Simulation summary

## Ba3CdTe5 (P63/m)
r2SCAN+rVV10 results
magnetic moment: 0.00 μB/formula unit

## scandium indium aluminum selenide (Sc7In8AlSe16) (No. 12)
HSEsol results
magnetic moment: 0.00 μB/formula unit